Calculated properties

r2SCAN run on NiIrZn (I4mm) finished: energy above hull (E_hull) = 90 meV/atom, atomization energy per atom = 4.50 eV atom⁻¹, total density of states (TDOS) at E_F = 0.69 per eV per atom, bare electronic specific heat coefficient γ = 4.86 mJ/(mol K²), density = 13.7 g/cm3, formation energy per atom including spin-orbit coupling = -0.097 eV atom⁻¹
r2SCAN run on Ag2Nb4O11 (Cc, No. 9) finished: isochoric heat capacity C_V at T = 50 K = 75 J/(mol K), isochoric heat capacity C_V at T = 100 K = 158 J/(mol K), isochoric heat capacity C_V at T = 200 K = 270 J/(mol K), isochoric heat capacity C_V at T = 298 K = 332 J/(mol K), isochoric heat capacity C_V at T = 600 K = 394 J/(mol K), isochoric heat capacity C_V at T = 1000 K = 413 J/(mol K)
r2SCAN run on PtRu2Y4 (R-3m, No. 166) finished: energy above hull (E_hull) = 67 meV/atom, atomization energy per atom = 5.52 eV atom⁻¹, total density of states (TDOS) at E_F = 0.46 per eV per atom, bare electronic specific heat coefficient γ = 7.49 mJ/(mol K²), density = 7.95 g/cm3, formation energy per atom including spin-orbit coupling = -0.550 eV atom⁻¹
r2SCAN+rVV10 run on amorphous Ge-Se-Sb-Si (31 at.% Se, 18 at.% Sb and 15 at.% Si, balance Ge) (remark: a learned potential made the glass) finished: phonon entropy S_ph (T = 300 K) = 4.45 k_B per atom, zero-point vibrational energy (ZPVE) = 31.7 meV/atom